{"formula": "PdPt6Ni5", "sg": "Immm, #71", "xc": "DFT-r2SCAN", "magnetic moment [μB per formula unit]": 6.90}
{"formula": "iron diboride", "sg": "P6/mmm, #191", "xc": "rVV10", "magnetic moment [μB per formula unit]": 0.69}
{"formula": "Ba2NdReO6", "sg": "C2/m", "xc": "DFT-r2SCAN", "remark": "4f moments left out", "magnetic moment [μB per formula unit]": 0.00}
{"formula": "MgFeC2", "sg": "Amm2, #38", "xc": "DFT-PBEsol", "remark": "the magnetic order is undecided", "magnetic moment [μB per formula unit]": 0.00}
{"formula": "Be4As2Te", "sg": "I-4m2, #119", "xc": "DFT-r2SCAN", "magnetic moment [μB per formula unit]": 0.00}
{"formula": "TaW2", "sg": "P42/mmc, #131", "xc": "DFT-r2SCAN", "magnetic moment [μB per formula unit]": 0.00}
{"formula": "Li6Cd3In", "sg": "P21/m, #11", "xc": "DFT-r2SCAN", "magnetic moment [μB per formula unit]": 0.00}
{"formula": "Sn3Si", "sg": "F-43m, #216", "xc": "DFT-r2SCAN", "magnetic moment [μB per formula unit]": 0.00}
{"formula": "MnGa2O4", "sg": "Fd-3m", "xc": "r2SCAN+U", "magnetic moment [μB per formula unit]": 0.00}
{"formula": "FeHf2NbO8", "sg": "Cmm2, #35", "xc": "WC", "remark": "another spin order may be lower", "magnetic moment [μB per formula unit]": 5.00}
{"formula": "La2FeTiO6", "sg": "P4/mmm", "xc": "DFT-r2SCAN", "remark": "doubtful; another spin order may be lower", "magnetic moment [μB per formula unit]": 4.0}
{"formula": "Mg3CdS4", "sg": "P-43m", "xc": "DFT-r2SCAN", "magnetic moment [μB per formula unit]": 0.00}
{"formula": "Os3IrSi4", "sg": "R3", "xc": "DFT-r2SCAN", "remark": "the magnetic order is undecided", "magnetic moment [μB per formula unit]": 0.9}
{"formula": "KSn2Cl5", "sg": "I4/mcm, #140", "xc": "DFT-r2SCAN", "magnetic moment [μB per formula unit]": 0.00}
{"formula": "Mo4BeB3", "sg": "I4/mcm, #140", "xc": "DFT-PBE", "magnetic moment [μB per formula unit]": 0.00}
{"formula": "TiFeCoPt", "sg": "P4mm, #99", "xc": "DFT-PBE", "remark": "another spin order may be lower", "magnetic moment [μB per formula unit]": 3.38}
{"formula": "Zr48CoSi15", "sg": "P1, #1", "xc": "DFT (LDA)", "magnetic moment [μB per formula unit]": 0.00}
{"formula": "ZnZr6N4", "sg": "Cmcm, #63", "xc": "DFT-r2SCAN", "magnetic moment [μB per formula unit]": 0.00}
{"formula": "Hf2TcPd", "sg": "Fm-3m, #225", "xc": "r2SCAN+rVV10", "magnetic moment [μB per formula unit]": 0.00}
{"formula": "KVF4", "sg": "Pna21, #33", "xc": "r2SCAN+U", "magnetic moment [μB per formula unit]": 0.00}
{"formula": "V4Ru3Pt2", "sg": "C2/m", "xc": "DFT-r2SCAN", "magnetic moment [μB per formula unit]": 2.19}
{"formula": "LuCo5Pd4", "sg": "I4/mmm, #139", "xc": "DFT-r2SCAN", "remark": "the magnetic order is undecided", "magnetic moment [μB per formula unit]": 10.17}
{"formula": "K3ScO2I2", "sg": "P-1, #2", "xc": "DFT-r2SCAN", "magnetic moment [μB per formula unit]": 0.00}
{"formula": "Ti2FeN", "sg": "P63/mmc, #194", "xc": "DFT-PBEsol", "magnetic moment [μB per formula unit]": 0.56}